Calculated properties

Compound & Space group & Functional & Cell volume [Å³] & Number of formula units Z \\
\hline
BaSrZr2O6 & P4/mmm & PBEsol & 143.1 & 1 \\